DFT results

[GFN1-xTB (tight binding)] B1 PbSe: cell volume (Z = 4) = 207.8 Å³, volume per atom = 25.98 Å³
[PBE] In4B2P5As [Pm]: unit cell volume = 253.0 Å³, number of atoms in the cell = 12
[PET-OMat-S (machine-learned potential)] Eu2HgCd [Fm-3m]: unit cell volume (16 atoms) = 480.6 Å³
[r²SCAN] SrHf(BO3)2 [R-3]: conventional cell volume (hexagonal axes, 30 atoms) = 364.2 Å³
[r²SCAN] RbFeO2 [P41212]: unit cell volume (16 atoms) = 274.1 Å³
[r²SCAN] Zr2AlSi2 [P4/mbm]: volume of the conventional unit cell = 171.8 Å³, number of atoms in the cell = 10
[r²SCAN] CaPd2AsP3 [Imm2]: cell volume V (14 atoms) = 277.6 Å³
[HSE06+D3] SbGaCl6 [C2]: cell volume (16 atoms) = 439.8 Å³
[r2SCAN+rVV10] CuSi2O5 [Cmc21]: unit cell volume = 413.4 Å³, number of formula units Z = 4
[r2SCAN+rVV10] NiCu2Sn2 [P-6m2]: cell volume V = 80.03 Å³, number of atoms in the cell = 5
[PBEsol] AgZn15Sn16Sb32 [P-4]: volume of the conventional unit cell = 1988 Å³, number of atoms in the cell = 64
[BEEF-vdW] HfTaAl2 [Cmmm]: volume of the conventional unit cell (Z = 2) = 141.9 Å³